First-principles data

hybrid DFT (HSE06) run on ErRuAuSn (I-4m2) (remark: another spin order may be lower) finished: magnetic moment per formula unit = 3.12 μB
DFT (r2SCAN) run on RuOsB4 (P-6m2) finished: magnetic moment per formula unit = 0.00 μB